{"compound": "In2AgLa3", "space_group": "No. 123", "method": "DFT (r2SCAN)", "magnetisation [T]": 0.026, "spin polarisation at Fermi level [%]": -8}
{"compound": "Cs2LiCrS4", "space_group": "Fddd", "method": "r2SCAN+rVV10", "magnetisation [T]": 0.050, "spin polarisation at Fermi level [%]": 100}